Computed values

We ran r2SCAN on NaNi2Al9 (space group P6/mmm, no. 191) (face: (1 0 0)) and found that its (100) surface energy (lowest-energy termination) is 0.63 J/m² and its work function of the most stable (100) termination is 2.62 eV.